DFT results

formula & space group & system & functional & result \\
\hline
Li$_{7}$Ag$_{2}$Bi$_{3}$ & Imm2, no. 44 & - & r2SCAN meta-GGA & heat of formation -0.47 eV/atom \\
RbAgBr$_{2}$ & Cmcm, no. 63 & - & an independent-particle absorption spectrum (r²SCAN+rVV10, shifted to HSE06's gap) & optical birefringence at 589 nm 0.041; refractive index at a wavelength of 589 nm 1.87; calculated offset of the absorption edge above E$_{g}$ 0.17 eV \\
PbZn2S2Se & I-4m2 & - & DFT (PBEsol) & lowest zone-center optical phonon frequency (negative if imaginary) 38.46 cm⁻¹ \\
WMoS2Se2 & Pm & sheet, 1 layer & PBE+D3(BJ) & cleaving energy 0.55 J/m² \\
KCr$_{5}$O$_{2}$N$_{4}$ & P$\bar{3}$m1, no. 164 & transition: Curie & r²SCAN fit to orders, Monte Carlo & Curie temperature from energy mapping 440 K \\
K$_{2}$NaIrO$_{6}$ & Fm$\bar{3}$m, no. 225 & - & r2SCAN meta-GGA & density ρ 4.56 g/cm^3; cohesive energy E$_{c}$ 3.82 eV/atom \\
CaGaSiH & P3m1, no. 156 & under biaxial strain of +3% in the (0001) plane & DFT (PBEsol) & lowest zone-center optical phonon frequency (negative if imaginary) 149.0 cm⁻¹ \\
Li$_{2}$CuSb & F$\bar{4}$3m, no. 216 & +1% uniaxial strain parallel to [111] & DFT (PBEsol) & cell volume per atom 15.4 Å³ per atom \\